| Compound | Symmetry | Case | Method | Result |
|---|---|---|---|---|
| rutile GeO2 | P42/mnm | F on O's site next to a vacancy of O | HSE | complex binding energy (F_O[+] + Va_O[2+] → (F_O-Va_O)[3+], energy cost of separating the pair) -0.48 eV; complex binding energy (F_O[+] + Va_O[0] → (F_O-Va_O)[+], energy cost of separating the pair) 0.49 eV; complex binding energy (F_O[+] + Va_O[0] + e⁻ → (F_O-Va_O)[0], energy cost of separating the pair) 0.57 eV |
| Ag3Sn | I4/mmm | - | PBEsol + spin-orbit coupling | temperature coefficient of resistivity at 300 K 0.34 % per K; 77 K resistivity 2.1 μΩ·cm; electrical resistivity ρ at 300 K of a 8 nm wire oriented along the most favourable of the three axes 20 μΩ·cm; current-weighted average electron MFP ⟨ℓ⟩ at 300 K 12 nm; Drude momentum relaxation time at 300 K 11 fs; electronic contribution to the thermal conductivity at 300 K (Wiedemann–Franz law) 76 W/m·K |
| ScInS2 | R-3m | Sn on In's site, in the growth that favours it most | r2SCAN with HSE06 band edges | formation energy E_f of the defect with charge +1 for a Fermi level at the top of the valence band 0.55 eV; formation energy E_f of the defect with charge 0 for a Fermi level at the top of the valence band 1.28 eV; formation energy E_f of the defect with charge -1 for a Fermi level at the top of the valence band 1.85 eV; formation energy E_f of the defect with charge -2 for a Fermi level at the top of the valence band 2.35 eV; formation energy E_f of the defect with charge -3 for a Fermi level at the top of the valence band 2.75 eV |
| Ca7Ge2N9Nb | P21/m | neutral vacant Ge site (Va_Ge), 2e (0.54, 0.25, 0.72), Ge-rich environment | r²SCAN | E_f 3.5 eV |